Zn2IrSr2 (C2/m) | r2SCAN meta-GGA | Fermi-level density of states: 0.46 per eV per atom
amorphous As16Si8Te76 | a learned potential | volumetric mass density: 5.333 g/cc | atomic number density ρ0: 28.879 atoms/nm³ | mean coordination number: 2.532
Zn2Si2SbAs3 (C2) | r²SCAN+SOC (remark: The undoped crystal's own electrons and holes change the coefficient by 10 μV/K or more up to 10¹⁸ per cm³ at 900 K, and the second set's often at heavier doping and lower temperature too. Those values hang on the gap, and on giving electrons and holes the same relaxation time. r2SCAN usually makes a gap too narrow. HSE06 gives these bands a gap of 1.29 eV) | intrinsic conductivity normalised by the scattering time τ along the axis of highest σ at 600 K: 0.00028 ×10¹⁸ per Ω m s | intrinsic conductivity normalised by the scattering time τ along the axis of highest σ at 900 K: 0.014 ×10¹⁸ per Ω m s | undoped σ/τ along the second-best conducting axis at 600 K: 0.00028 ×10¹⁸ per Ω m s | undoped σ/τ along the second-best conducting axis at 900 K: 0.014 ×10¹⁸ per Ω m s | electrical conductivity divided by relaxation time (undoped, third-best conducting axis, 600 K): 0.00025 ×10¹⁸ per Ω m s | electrical conductivity divided by relaxation time (undoped, third-best conducting axis, 900 K): 0.012 ×10¹⁸ per Ω m s
MnTeF2 (R-3m) | r²SCAN+U+rVV10 | orbital-resolved DOS at EF for Mn 3d (eV⁻¹ per Mn atom): 0.003 | orbital-resolved DOS at EF for Te 5s (eV⁻¹ per Te atom): 0.019 | orbital-resolved DOS at EF for Te 5p (eV⁻¹ per Te atom): 1.16 | orbital-resolved DOS at EF for F 2p (eV⁻¹ per F atom): 0.004
Sn3Ti5O (P6_3/mcm) | r²SCAN, harmonic | ω_max (r2SCAN): 435 cm-1 | r2SCAN frequency of the softest cell-doubling mode (imaginary shown as negative): 56 cm-1 | ratio of the frequencies just above and just below the lowest phonon gap in r2SCAN (1 for a gapless spectrum): 1 | harmonic ρc_v(298 K) from r2SCAN: 2.281 MJ/(m³·K)
AuK2Br4 (P4/mmm), neutral vacancy on the Au sublattice, 28-atom cell, from the pure elements | DFT (PBEsol) | defect formation enthalpy ΔHf: 0.27 eV
PdCuGa6 (C2/m) | r2SCAN meta-GGA | calculated electronic band gap: 0.00 eV
Rh2CuZn (Cm) | r2SCAN meta-GGA | size of the Zn NMR quadrupolar coupling CQ: 9.02 MHz | max. NQR freq. (Zn): 2.64 MHz